When ZrZn2Al [P4/mmm] is calculated with r2SCAN meta-GGA, the magnetic moment is 0.00 μB/formula unit.

When intermetallic Co2PtNi2 [R-3m, #166] is calculated with r2SCAN+rVV10 (remark: another spin order may be lower), the magnetic moment is 5.66 μB/formula unit.